First-principles data

| Compound | Symmetry | Functional | Result |
|---|---|---|---|
| trigonal Nb₄CN₃ | P3m1 | PET-MAD-S 1.6 (machine-learned potential) | cell volume V (16 atoms) 177.7 Å³; volume per atom 11.11 Å³ |
| cubic intermetallic CaZnSn | F4̄3m | MS1 | cell volume V 300.2 Å³; number of formula units Z 4; volume per atom 25.02 Å³ |
| orthorhombic Ba₃HfTi₂O₉ (barium hafnium titanium oxide) | Cmmm | DFT (PBEsol) | cell volume V (30 atoms) 393.9 Å³ |
| cubic intermetallic MgIr₂Zn | Fm3̄m | r2SCAN meta-GGA | cell volume V (16 atoms) 225.0 Å³ |
| cubic TiHfSrPbO₆ | F4̄3m | MACE-MPA-0 (machine-learned potential) | cell volume V 533.0 Å³; number of atoms in the cell 40; volume per atom 13.33 Å³ |
| monoclinic Fe₆CoGe (iron cobalt germanide) | C2/m | DFT (PBEsol) | cell volume V (Z = 2) 178.6 Å³ |
| rhombohedral C₄Cl₃CoO₄Ge | R3 | r²SCAN+D3(BJ) | cell volume V (hexagonal axes, 39 atoms) 744.1 Å³ |
| orthorhombic Ca₄Ga₅As (calcium gallium arsenide) | Amm2 | r2SCAN meta-GGA | cell volume V 477.6 Å³; number of formula units Z 2 |